Simulation summary

Crystal; Space group; Method; Remark; Result
hcp Ag; P63/mmc; PET-OMat-S (machine-learned potential); -; "cell volume V 35.70 Å³; number of atoms in the cell 2"
Ag2Au2Sr; I4/mmm, No. 139; PBEsol; -; "cell volume V 218.7 Å³; number of atoms in the cell 10"
BaAg2GeSeS3; Cm; r2SCAN; -; cell volume V (Z = 2) 390.9 Å³
Br5H2In; P1, No. 1; PBEsol+D3(BJ); -; "cell volume V 199.9 Å³; number of formula units Z 1; volume per atom 24.99 Å³"
Zr3B2; P4/mbm; r2SCAN+SOC; -; "cell volume V 151.8 Å³; number of formula units Z 2; volume per atom 15.18 Å³"
InB4As5; Imm2; r2SCAN+D3(BJ)-ATM; -; "cell volume V 317.6 Å³; number of atoms in the cell 20; volume per atom 15.88 Å³"
Cu2Ga2STe3; C2, No. 5; r2SCAN; -; "cell volume V 398.5 Å³; number of formula units Z 2"
CrN2Nb; P3m1, No. 156; PET-OMat-S (machine-learned potential); -; cell volume V (Z = 1) 48.13 Å³
zinc blende gallium(III) antimonide; F-43m, No. 216; PBE; -; cell volume V (Z = 4) 239.5 Å³
Be18F3NbO22W; P1, No. 1; r2SCAN; -; cell volume V (Z = 1) 364.9 Å³
AuClTe2; Cmcm, No. 63; rev-vdW-DF2; -; "cell volume V 437.1 Å³; number of formula units Z 4; volume per atom 27.32 Å³"
Li4Au2InSn; P-4m2; r2SCAN; -; "cell volume V (8 atoms) 136.0 Å³; volume per atom 17.00 Å³"
CaZnSi; P63/mmc; PBEsol; -; "cell volume V 122.2 Å³; number of formula units Z 2"
Br2Cs4Pd; Cmmm, No. 65; r2SCAN+rVV10; -; "cell volume V 748.4 Å³; number of atoms in the cell 14"
Nb2O10TaV; Pm, No. 6; PET-OMat-S (machine-learned potential); doubtful: it relaxed to a cell whose proportions differ from the given one's by over 8%; cell volume V (Z = 1) 247.4 Å³
Co8H; P-3m1, No. 164; r2SCAN; -; "cell volume V 88.20 Å³; number of atoms in the cell 9"
SrB4O7 (strontium tetraborate); Pmn21, No. 31; r2SCAN+D4; -; "cell volume V 199.7 Å³; number of formula units Z 2"
K2Te (dipotassium telluride); Fm-3m, No. 225; PBEsol; -; cell volume V (Z = 4) 531.4 Å³
B4UW; Cmmm, No. 65; PBEsol; -; "cell volume V 245.9 Å³; number of formula units Z 4"
rock salt potassium bromide; Fm-3m, No. 225; PET-OMAD-S (machine-learned potential); -; cell volume V (Z = 4) 280.9 Å³
IrCuB; Fdd2; r2SCAN; -; "cell volume V 561.1 Å³; number of atoms in the cell 48"
Pd2VZn; P4/mmm, No. 123; PBEsol; -; "cell volume V 54.67 Å³; number of formula units Z 1"
SrIrV2O8; P-3m1; r2SCAN; -; "cell volume V (12 atoms) 176.8 Å³; volume per atom 14.73 Å³"
PdPtTi2; P4/mmm, No. 123; optB86b-vdW; -; cell volume V (Z = 1) 60.86 Å³